First-principles data

DFT-r2SCAN gives La2Au2Al [C2/m] a second-order elastic constant C$_{44}$ of 17.9 GPa, a second-order elastic constant C$_{55}$ of 18.0 GPa, a second-order elastic constant C$_{66}$ of 15.6 GPa, a second-order elastic constant C$_{15}$ of -4.1 GPa, a second-order elastic constant C$_{25}$ of 1.9 GPa and a second-order elastic constant C$_{35}$ of -5.3 GPa.
DFT-PBEsol predicts that BaMnSO [No. 11] has a total magnetic moment per atom of 0.00 Bohr magnetons per atom.